Calculated properties

DFT (r2SCAN) predicts that Sc$_4$PSe$_3$ [Cmmm] has a reflection dip wavelength λ$_{dip}$ of 530 nm and a reflectivity at the dip wavelength of 18 %.
DFT (r2SCAN) predicts that Sc7In [Fm-3m] has a reflection dip wavelength λ$_{dip}$ of 470 nm and a reflectivity at the dip wavelength of 39 %.
DFT (r2SCAN) gives Au$_5$Sc$_3$ [P$\bar{6}$2m] a reflection dip wavelength λ$_{dip}$ of 680 nm and a reflectivity at the dip wavelength of 47 %.
r²SCAN+U predicts that NiSr$_2$O$_3$Cl [P4/nmm] has a reflection dip wavelength λ$_{dip}$ of 680 nm and a reflectivity at the dip wavelength of 8 %.
DFT (r2SCAN) gives MgNbB4 [P6/mmm] a reflection dip wavelength λ$_{dip}$ of 410 nm and a reflectivity at the dip wavelength of 40 %.
DFT (r2SCAN) predicts that HfLaN$_2$ [R$\bar{3}$m] has a reflection dip wavelength λ$_{dip}$ of 570 nm and a reflectivity at the dip wavelength of 12 %.
DFT (r2SCAN) gives Zn$_5$Mg [Cmmm] a reflection dip wavelength λ$_{dip}$ of 490 nm and a reflectivity at the dip wavelength of 75 %.
DFT (r2SCAN) gives Ga$_3$Pd$_2$RhSc$_3$ [P$\bar{6}$2m] a reflection dip wavelength λ$_{dip}$ of 470 nm and a reflectivity at the dip wavelength of 44 %.